First-principles data

orthorhombic Sc<sub>6</sub>Ir<sub>3</sub>Ni<sub>2</sub>Pd (space group Cmmm) / optB88-vdW / N(E) within ~0.4 eV of E<sub>F</sub> 0.577 states/eV per atom
Ni(111)/ZrSiO<sub>4</sub>(100) stack / r²SCAN+rVV10 / interfacial separation 1.75 Å
tetragonal Mg<sub>4</sub>Zr<sub>5</sub> (space group I4/mmm) / DFT-r2SCAN / G-modulus 35.2 GPa / Young's modulus of elasticity 89.7 GPa / ν 0.27 / crystal density 4.52 g/cm³ / K 65.6 GPa / A^U 2.0
NaI(100) [Fm-3m] on Ba<sub>3</sub>P<sub>4</sub>(010) [Fdd2] / r²SCAN+rVV10 / W<sub>sep</sub> 0.365 J/m^2 / minimum interfacial distance 2.88 Å / interface dipole 0.594 eV
monoclinic Zr<sub>2</sub>TiSnO<sub>8</sub> (space group P2) / r²SCAN shifted to the HSE06 gap / refractive index n along [010] at λ = 589 nm 2.11 / 589 nm refractive index along an indicatrix axis inclined at 43° to a 2.18 / index of refraction at 589 nm for light polarized 44° from the c-axis 2.20
orthorhombic Mn<sub>2</sub>Pd<sub>5</sub>Sn (space group Pbam) / r²SCAN+SOC / magnetic anisotropy energy density 0.16 MJ/m³ / anisotropy energy E<sub>ani</sub> 0.064 meV per magnetic atom
Hf2TaNi (space group P4/mmm) / DFT-r2SCAN / ⟨q<sub>Bader</sub>⟩(Hf) 1.07 e / ⟨q<sub>Bader</sub>⟩(Ta) -0.78 e / ⟨q<sub>Bader</sub>⟩(Ni) -1.36 e
cubic TlMgGa<sub>4</sub>O<sub>8</sub> (space group F-43m) / DFT-r2SCAN / G-modulus 57 GPa / Young's modulus of elasticity 155 GPa
triclinic C<sub>19</sub>H<sub>11</sub>BrN<sub>2</sub>O<sub>3</sub> (space group P-1) / r²SCAN+rVV10 / n(C 2p) per atom summed over filled states 2.6 / occupied C 2p band centre relative to the VBM -5.30 eV / n(H 1s) per atom summed over filled states 0.6 / occupied H 1s band centre relative to the VBM -6.26 eV / n(O 2p) per atom summed over filled states 4.2 / occupied O 2p band centre relative to the VBM -5.12 eV
monoclinic Mn<sub>4</sub>AlSnGe (space group C2/m) / DFT-r2SCAN / calculated bandgap energy 0.00 eV
rhombohedral BiI<sub>3</sub>, Ni substitutional on Bi / r²SCAN+rVV10 with HSE06 band edges / transition level ε(2−/3−) measured from the VBM 2.85 eV / transition level ε(2−/3−) measured down from the CBM 0.23 eV
CdSe(110) [F-43m] on a GeTe(11-20) [R3m] substrate / r²SCAN+rVV10 with HSE06 band edges / hole barrier from the film into the substrate -1.44 eV / electron barrier from the substrate into the film -0.754 eV
Y5RuAu4 (space group P4/mmm) / DFT-r2SCAN / N(E<sub>F</sub>) including spin-orbit coupling 0.55 per eV per atom
orthorhombic Sc<sub>3</sub>ZnN (space group Imma) / DFT-r2SCAN / mean Bader basin volume V<sub>Bader</sub> of Sc 12.0 Å³ / mean Bader basin volume V<sub>Bader</sub> of Zn 33.3 Å³ / mean Bader basin volume V<sub>Bader</sub> of N 14.5 Å³
tetragonal NbMnPd<sub>6</sub> (space group P4/mmm) / DFT-r2SCAN / Drude plasma frequency 3.44 eV / square root of the mean-square Fermi velocity 5.27 ×10⁵ m/s / bulk resistivity × electron mean free path 24.9 ×10⁻¹⁶ Ω m² / lowest plasma frequency ω<sub>p</sub> 2.15 eV / largest principal plasma frequency 3.93 eV / resistivity scaling figure of merit ρλ for the best axis 19.4 ×10⁻¹⁶ Ω m²
melilite-type Ba<sub>2</sub>ZnGe<sub>2</sub>OS<sub>6</sub>, electrons in the conduction band / r²SCAN+SOC / Seebeck coefficient α for a doping density of 1e+18/cm³ at 300 K -340 μV/K / Seebeck coefficient α for a doping density of 1e+19/cm³ at 300 K -157 μV/K / Seebeck coefficient α for a doping density of 1e+20/cm³ at 300 K -46 μV/K
orthorhombic FeNi (space group Pmma) / DFT-r2SCAN / electric field gradient (EFG) V<sub>zz</sub> at iron nuclei -3.63 ×10²¹ V/m² / EFG asymmetry parameter η at the Fe site 0.32 / electric field gradient (EFG) V<sub>zz</sub> at nickel nuclei 0.80 ×10²¹ V/m² / EFG asymmetry parameter η at the Ni site 0.30 / magnitude of the Ni quadrupole coupling constant 3.15 MHz / highest Ni NQR frequency 1.60 MHz
rhombohedral TlLaSe<sub>2</sub> (space group R-3m) / r²SCAN+rVV10 / energy above the ground-state hull 0.0 meV/atom / cohesive energy of the solid 4.64 eV atom⁻¹ / crystal density 6.57 g/cm³ / SOC-corrected formation energy -1.608 eV atom⁻¹
wurtzite BeTe, vacant Te site / DD-RSH-CAM (remark: further charges may be stable) / transition level ε(2+/+) measured from the VBM 1.33 eV / transition level ε(2+/+) measured down from the CBM 1.82 eV / transition level ε(+/0) measured from the VBM 1.46 eV / transition level ε(+/0) measured down from the CBM 1.69 eV / transition level ε(0/2−) measured from the VBM 2.16 eV / transition level ε(0/2−) measured down from the CBM 0.99 eV
non-crystalline Ta<sub>13.4</sub>Hf<sub>10</sub>Zr<sub>7.8</sub>O<sub>68.9</sub> / DFT-r2SCAN (remark: a learned potential made the glass) / static relative permittivity 19.321
cubic Mg<sub>3</sub>MnNi<sub>2</sub> (space group Fd-3m) / DFT-r2SCAN / G-modulus 50 GPa / Young's modulus of elasticity 122 GPa
GaP<sub>0.8125</sub>As<sub>0.1875</sub>/Ga<sub>0.5</sub>In<sub>0.5</sub>As interface, coherently strained to (001)-oriented Al<sub>0.9375</sub>Ga<sub>0.0625</sub>As / HSE06+SOC / electron barrier from the first layer into the second layer -0.454 eV / hole barrier from the first layer into the second layer -0.370 eV / calculated band gap of the first layer 1.590 eV / calculated band gap of the second layer 0.767 eV
SnGe2Si5 (space group Pmm2), -3.6% biaxial strain in the (100) plane, other dimensions held / DFT (LDA) / calculated bandgap energy 0.00 eV
trigonal Sr<sub>2</sub>Ag<sub>6</sub>Sn (space group P-3m1) / DFT-r2SCAN / electronic density of states at the Fermi level N(E<sub>F</sub>) 0.40 per eV per atom
TaNi2B4 (space group Immm) / PET-OMat-S (machine-learned potential) / minimum optical phonon frequency ω<sub>min</sub> at the Γ point (imaginary modes negative) 135.2 1/cm
rhombohedral KTcBr<sub>6</sub> (space group R-3) / DFT-r2SCAN / crystal density 3.968 g/cm³ / mean nearest-neighbour distance 2.582 Å / length of lattice vector a 6.890 Å / c lattice constant 18.82 Å / mean Tc-site bond distance (CN = 6) 2.474 Å
rhombohedral ordered In<sub>0.5</sub>Al<sub>0.5</sub>Sb (space group R3m), (0001) plane strained biaxially by +2% / PET-OMAD-S (machine-learned potential) / minimum optical phonon frequency ω<sub>min</sub> at the Γ point (imaginary modes negative) 43.51 1/cm
Ca3InO (space group Pm-3m) / DFT (LDA) (remark: without LO-TO splitting) / maximum zone-center phonon frequency (no LO-TO splitting) 301 1/cm
BiMg2O4 (space group C2/m) / DFT-HSE06 / calculated bandgap energy 0.48 eV
rhombohedral Mo<sub>3</sub>N<sub>2</sub> (space group R-3m) / DFT-r2SCAN / interband contribution to ε<sub>2</sub> at 0.5 eV 50 / interband contribution to ε<sub>2</sub> at 0.75 eV 43 / interband contribution to ε<sub>2</sub> at 1 eV 39 / interband contribution to ε<sub>2</sub> at 1.25 eV 28 / interband contribution to ε<sub>2</sub> at 1.5 eV 19 / interband contribution to ε<sub>2</sub> at 2 eV 17
YNi4P2 (space group P42/mnm) / DFT-r2SCAN / formation enthalpy -0.86 eV atom⁻¹
trigonal Sc<sub>3</sub>Sb<sub>2</sub>Se (space group P-3m1) / WC+SOC / N(E) within ~0.2 eV of E<sub>F</sub> 0.386 states/eV per atom